First-principles data

## RuBiSr2O6 (P21/c)
r2SCAN meta-GGA results
phonon contribution to the entropy (T = 50 K): 27 J/(mol K)
phonon contribution to the entropy (T = 100 K): 82 J/(mol K)
phonon contribution to the entropy (T = 200 K): 183 J/(mol K)
phonon contribution to the entropy (T = 298 K): 262 J/(mol K)
phonon contribution to the entropy (T = 600 K): 421 J/(mol K)
phonon contribution to the entropy (T = 1000 K): 545 J/(mol K)

## Ni3CoLa2Ge4 (P-4m2)
r2SCAN meta-GGA results
distance to the convex hull: 9 meV per atom
E_coh per atom: 4.87 eV/atom
total density of states (TDOS) at E_F: 0.56 per eV per atom
γ_band: 13.2 mJ/(mol K²)
calculated density: 7.79 g/cm³